{"compound": "Ga₃InTe₂SeS", "space_group": "Cm", "method": "MACE-MPA-0+D3(BJ) (machine-learned potential)", "unit cell volume [Å³]": 446.0, "number of formula units Z": 2}
{"compound": "IrN₂O₇", "space_group": "P1", "method": "r2SCAN+rVV10", "cell volume V (80 atoms) [Å³]": 960.0}
{"compound": "MgBeTe2", "space_group": "I-42d", "method": "r2SCAN+rVV10", "cell volume [Å³]": 439.0, "number of formula units Z": 4}
{"compound": "Ba₄Zr₃TiO₁₂ (barium zirconium titanium oxide)", "space_group": "P4/mmm", "method": "r2SCAN+rVV10", "unit cell volume [Å³]": 285.0, "number of atoms in the cell": 20}
{"compound": "Cs2CoVF6", "space_group": "Pmma", "method": "r2SCAN+U", "unit-cell volume [Å³]": 364.4, "number of formula units Z": 2, "volume per atom [Å³]": 18.22}
{"compound": "W₂MoIrO₈ (tungsten molybdenum iridium oxide)", "space_group": "Cmm2", "method": "AM05", "cell volume V [Å³]": 263.2, "number of formula units Z": 2}
{"compound": "yttrium trifluoride", "space_group": "Pm3̄m", "method": "DFT (PBE)", "volume of the conventional unit cell (Z = 1) [Å³]": 83.16, "volume per atom [Å³]": 20.79}
{"compound": "Zr2MoB6", "space_group": "P6/mmm", "method": "MS1", "unit cell volume (9 atoms) [Å³]": 87.63}